Calculations on monoclinic YCrF₆ (C2/m, no. 12) with r2SCAN+U+rVV10 yield a total spin moment of 3.00 μB per formula unit.
Calculations on cotunnite-type CaH2 (Pnma) with optB86b-vdW yield a net magnetic moment of 0.00 μB/formula unit.
Calculations on tetragonal Cd₄TeSeS₂ (I4̄2m, no. 121) with r2SCAN+rVV10 yield a net magnetisation per formula unit of 0.00 Bohr magnetons.
Calculations on Ta4Nb3Te14 (Ama2) with r2SCAN+rVV10 yield a magnetic moment of 0.00 μB per formula unit.
With GGA-PBEsol, we obtain for hexagonal Hf₂PS (P6̄m2, no. 187) a magnetic moment per formula unit of 0.00 μB.
Calculations on orthorhombic Hg₄SeS₃ (Pmn2₁, no. 31) with r2SCAN+rVV10 yield a net magnetic moment of 0.00 μB/formula unit.
With r²SCAN, we obtain for tetragonal La₃Y₁₂Sc (P4/mmm, no. 123) a net magnetisation per formula unit of 0.00 Bohr magnetons.
With r2SCAN+rVV10, we obtain for tetragonal YTiSi (P4/nmm, no. 129) a total spin moment of 0.4 μB per formula unit.
With r²SCAN, we obtain for LiCdZnF6 (P42nm) a net magnetisation per formula unit of 1.00 Bohr magnetons.
Calculations on cubic MoH₂ (Fm3̄m, no. 225) with r²SCAN yield a magnetic moment of 0.00 μB/formula unit.
With r²SCAN, we obtain for Na3YSi6O15 (C2/m) a net magnetisation of 0.00 μB per formula unit.
Calculations on orthorhombic CsLiNp₂Te₄ (Cmcm, no. 63) with r2SCAN+rVV10 yield a net magnetisation per formula unit of 0.00 Bohr magnetons.